Computed values

| crystal | space group | functional | result |
|---|---|---|---|
| Ga2AlB2N5 | R3m | r2SCAN meta-GGA | unit cell volume (hexagonal axes) 270.9 Å³; number of atoms in the cell 30; volume per atom 9.031 Å³ |
| Sc₄Sn₃ | I-43d | r2SCAN meta-GGA | volume of the conventional unit cell (28 atoms) 669.8 Å³; volume per atom 23.92 Å³ |